First-principles data

According to r²SCAN, InPtBa (P2_13) has an absorptive part of the interband relative permittivity at 0.5 eV of 35, an absorptive part of the interband relative permittivity at 0.75 eV of 16, an absorptive part of the interband relative permittivity at 1 eV of 17, an absorptive part of the interband relative permittivity at 1.25 eV of 19, an absorptive part of the interband relative permittivity at 1.5 eV of 12 and an absorptive part of the interband relative permittivity at 2 eV of 13. According to r²SCAN, Co3Fe (I4/mmm) has an absorptive part of the interband relative permittivity at 3 eV of 15 and an absorptive part of the interband relative permittivity at 5 eV of 4.8.